According to PBEsol+DMFT, Fe2Co (P-6m2) has a Sommerfeld coefficient γ of 16.395 mJ/(mol K²).

At the r2SCAN level, Fe3Pd5 (Cmmm) shows a 50 K vibrational entropy of 26.4 J/(mol K), a 100 K vibrational entropy of 93.6 J/(mol K), a 200 K vibrational entropy of 204.8 J/(mol K), a 298 K vibrational entropy of 278.4 J/(mol K), a 600 K vibrational entropy of 414.4 J/(mol K) and a 1000 K vibrational entropy of 516.0 J/(mol K).

According to PBEsol+DMFT, MoTa4Zr (Amm2) (biaxially strained by -3% in the (010) plane) has a Sommerfeld coefficient γ of 20.226 mJ/(mol K²).

According to r2SCAN, amorphous Co–Zr (83 at.% Co and 17 at.% Zr) (remark: a learned potential made the glass) has a vibrational entropy at 300 K of 3.76 k_B per atom and a zero-point energy (ZPE) of 33.9 meV per atom.

According to r2SCAN, SmMnB4 (Pbam) has a hull distance of 0.0 meV per atom, a Fermi-level density of states of 0.26 per eV per atom, a γ_bare of 3.66 mJ/(mol K²), a density ρ of 6.77 g/cm3 and a μ_net without 4f moments of 0.00 μB per formula unit.

At the r2SCAN level, Fe3Ni4Ir (C2/m) shows a hull distance of 42 meV per atom, a cohesive energy of the solid of 5.07 eV atom⁻¹, a Fermi-level density of states of 0.53 per eV per atom, a γ_bare of 10.08 mJ/(mol K²), a density ρ of 10.63 g/cm3 and a formation energy E_f calculated with spin–orbit coupling (SOC) of -0.107 eV atom⁻¹.

At the r2SCAN+U level, CuO6RuSr2 (I4/m) shows a hull distance of 15 meV per atom, a Fermi-level density of states of 0.48 per eV per atom, a γ_bare of 11.2 mJ/(mol K²) and a density ρ of 5.96 g/cm3.

At the r2SCAN level, Ca2MgO6Pt (P21/c) shows a 50 K vibrational entropy of 9 J/(mol K), a 100 K vibrational entropy of 42 J/(mol K), a 200 K vibrational entropy of 122 J/(mol K), a 298 K vibrational entropy of 193 J/(mol K), a 600 K vibrational entropy of 346 J/(mol K) and a 1000 K vibrational entropy of 468 J/(mol K).